Computed values

When YAuAl$_3$ (I4mm) is calculated with PBEsol+SOC, the unscreened plasma frequency is 4.0 eV, the Fermi velocity v$_F$ (rms) is 0.71 ×10⁶ m/s, the total density of states at E$_F$ (spin up + spin down) is 0.23 per eV per atom, the total e–ph coupling constant is 0.24, the transport e-ph coupling strength (λ$_{tr}$) is 0.25 and the energy below which phonons contribute 50% of the transport coupling constant λ$_{tr}$ is 12 meV.

When Al$_2$TeS$_4$ (I4/m) is calculated with DFT (r2SCAN), the mean atomic volume is 23.9 Å³ per atom.

When Ta3Nb3Sn2 (Amm2) is calculated with Eliashberg theory (on r²SCAN's linear response, with PBEsol's spin-orbit correction), the r2SCAN electronic specific heat coefficient γ, including any spin-orbit correction is 22.97 mJ/(mol K²), the anisotropic Eliashberg Tc with the r2SCAN functional (incl. SOC correction, if any) is 2.8 K, the λ$_{ep}$ is 0.62, the superconducting critical temperature T$_c$ (isotropic Migdal–Eliashberg, r2SCAN, with any spin–orbit coupling correction) is 2.3 K, the relative spread of the superconducting gap over the Fermi surface (r2SCAN, with any SOC correction) is 50 % and the defect-free London length λ$_L$ calculated with r2SCAN, including the spin-orbit correction if any is 92 nm.

We ran GAM on C substituting for N in Zr5Al3N (P63/mcm) (1 in 4) and found that its N(E) within ~0.4 eV of E$_F$ is 0.706 states/eV per atom.

We ran DFT (r2SCAN) on YZrZn$_{10}$ (Pmmm) and found that its average interband contribution to Im(ε) in the 800–2500 nm range is 30.

When CdSnBi$_2$ (I-42d) is calculated with DFT-PBEsol, the ΔE$_f$ is 0.11 eV/atom.

When Ba$_5$Sb$_4$ (Cmce) is calculated with r²SCAN+rVV10 and r²SCAN, the Raman shift of the strongest line is 158 1/cm, the area percentage of the strongest Raman peak is 25, the scattering efficiency of the strongest Raman-active phonon is 18000 ×10⁻⁹ per cm per sr, the total Raman efficiency S$_{tot}$ is 71000 ×10⁻⁹ per cm per sr and the isotropic average of the electronic dielectric tensor is 9.68.

When Zn$_4$Pb$_2$Se$_4$TeS (Cm) is calculated with DFT-PBEsol, the hole conductivity effective mass (directional harmonic mean) is 0.589 mₑ, the VRH shear modulus G is 10.29 GPa, the polycrystalline Young's modulus (Hill) is 27.51 GPa, the Poisson's ratio (Voigt–Reuss–Hill average) is 0.336 and the longitudinal sound speed in the polycrystalline material is 2.656 km/s.

We ran r²SCAN+rVV10 on Rb$_5$AgBi$_2$ (P6$_3$/mmc) and found that its nearest-neighbour bond length d(Ag–Bi) is 2.74 Å, its nearest-neighbour bond length d(Rb–Ag) is 3.63 Å and its nearest-neighbour bond length d(Rb–Bi) is 3.68 Å.

We ran r²SCAN+SOC on C$_{17}$H$_{14}$O$_5$S (P-1) and found that its valence-band spin splitting is 0.00 meV, its valence-band spin-splitting constant is 0.00 eV Å, its spin splitting Δ$_{CB}$ is 0.00 meV and its conduction band spin splitting parameter α$_c$ is 0.00 eV Å.

We ran HSE06+SOC on holes in the valence band of gamma-Zr(H$_2$PO$_4$)(PO$_4$)·2H$_2$O (remark: The holes are so heavy that they may hop rather than move in bands, which the calculation assumes) and found that its S (900 K, doping 1e+18 cm⁻³) is 828 μV/K, its S (900 K, doping 1e+19 cm⁻³) is 629 μV/K, its S (900 K, doping 1e+20 cm⁻³) is 431 μV/K and its S (900 K, doping 1e+21 cm⁻³) is 232 μV/K.

When Tm$_3$Ru$_2$Ge$_3$ (Cmcm) is calculated with DFT (r2SCAN) (remark: metallic, and in good metals electrons carry most of the heat), the B/G is 1.81, the longitudinal wave speed c$_L$ is 4.52 km/s, the S-wave velocity V$_S$ is 2.55 km/s, the mean sound speed is 2.84 km/s, the θ$_{Debye}$ is 315 K and the κ$_{min}$ is 0.74 W m-1 K-1.